According to PET-OMAD-S (machine-learned potential), LiRbS (lithium rubidium sulfide) in P42/mmc, no. 131 has a volume of the unit cell (Z = 2) of 176.0 Å³.
At the rVV10 level, AsSe2 in P21, no. 4 shows a conventional cell volume of 626.9 Å³ and a number of formula units Z of 8.
According to DFT (r2SCAN), La4Ir3Cu intermetallic in Pmm2, no. 25 has a volume of the unit cell (8 atoms) of 193.8 Å³ and a volume per atom of 24.22 Å³.
At the DFT-PBE level, TiWO5 (titanium tungsten oxide) in Pmn21, no. 31 shows a unit cell volume of 189.5 Å³, a number of atoms in the cell of 14 and a volume per atom of 13.54 Å³.
According to PET-OMAD-S (machine-learned potential), antifluorite GeMg2 in Fm-3m, no. 225 has a cell volume of 257.1 Å³ and a number of formula units Z of 4.
At the MACE-MPA-0 (machine-learned potential) level, RuIr4 intermetallic in I4/m, no. 87 shows a unit-cell volume of 143.0 Å³ and a number of atoms in the cell of 10.
According to r²SCAN+rVV10, S2Se2SnW in P3m1, no. 156 has a cell volume (6 atoms) of 132.5 Å³ and a volume per atom of 22.09 Å³.
At the MACE-MPA-0 (machine-learned potential) level, Mn3Ge in Pm-3n shows a volume of the conventional unit cell (8 atoms) of 97.75 Å³.
At the DFT-PBEsol level, HfTiC2 (hafnium titanium carbide) in P4/mmm, no. 123 shows a unit cell volume of 44.64 Å³ and a number of formula units Z of 1.
At the DFT (r2SCAN) level, GeSi6Sn in R3m, no. 160 shows a cell volume (hexagonal axes) of 528.8 Å³ and a number of formula units Z of 3.
At the HISS level, Ba2Mg3CdGe4 in C222 shows a cell volume V of 490.4 Å³, a number of atoms in the cell of 20 and a volume per atom of 24.52 Å³.
According to DFT (r2SCAN), V3Ni2Rh3 intermetallic in Pmmm, no. 47 has a volume of the conventional unit cell of 100.6 Å³ and a number of atoms in the cell of 8.
According to hybrid DFT (HSE06), CsNa2H3 (cesium sodium hydride) in Immm, no. 71 has a unit cell volume (12 atoms) of 237.1 Å³.
At the DFT-PBEsol level, InAl3As4 in I-42m shows a volume of the conventional unit cell of 385.4 Å³ and a number of atoms in the cell of 16.
At the r²SCAN+rVV10 level, Au2BiSb3 (gold bismuth antimonide) in R-3, no. 148 shows a unit cell volume (hexagonal axes, Z = 6) of 925.9 Å³ and a volume per atom of 25.72 Å³.
At the DFT-PBEsol level, AuTaBr6 (gold tantalum bromide) in R-3, no. 148 shows a cell volume (hexagonal axes) of 659.2 Å³ and a number of formula units Z of 3.